Simulation summary

Within DFT (PBEsol), AlTa [P-3m1] is found to have a calculated density of 10.20 g/cm³, a mean NN distance of 2.812 Å, an a-axis length of 2.898 Å, a lattice constant c of 9.309 Å and a mean distance between the tantalum site and the 12 closest atoms of 2.910 Å. Within r2SCAN meta-GGA, RuTi<sub>2</sub>Zr [P4/nmm] is found to have a calculated density of 6.89 g/cm³, a signed distance to the hull of all other phases (positive above) of 38 meV per atom, a cohesive energy of 5.72 eV/atom and a Fermi-level density of states of 0.85 per eV per atom. CrAsO<sub>4</sub> [P2<sub>1</sub>/c] was studied in PBE+U, where its calculated density equals 5.32 g/cm³. Pb<sub>6</sub>SnC<sub>7</sub>O<sub>21</sub> [P6<sub>3</sub>] was studied in r2SCAN meta-GGA, where its calculated density equals 6.27 g/cm³, its signed distance to the hull of all other phases (positive above) equals 50 meV per atom and its cohesive energy equals 5.25 eV/atom.